P2S (space group P21/m)
functional: r²SCAN+D3(BJ)
volume of the conventional unit cell: 116.8 Å³
number of formula units Z: 2
volume per atom: 19.46 Å³

BeZn2CdTe4 (space group I-42m)
functional: r²SCAN+rVV10
volume of the conventional unit cell (Z = 2): 446.9 Å³